{"formula": "C16H14CoN8", "sg": "P2_1/c", "xc": "r2SCAN+rVV10", "n(H 1s) per atom summed over filled states": 0.7, "hydrogen 1s band centre (filled states only, valence band top at zero) [eV]": -6.34}
{"formula": "C7H5CuN3O2", "sg": "Pnma", "xc": "DFT-HSE06", "maximum absolute local magnetic moment on Cu (atomic-sphere integration) [μ_B]": 0.71}